Computed values

Within r²SCAN, the (11-21) surface of LaNi3Cu2 (P6/mmm) (no spin) is found to have a work function of 3.82 eV.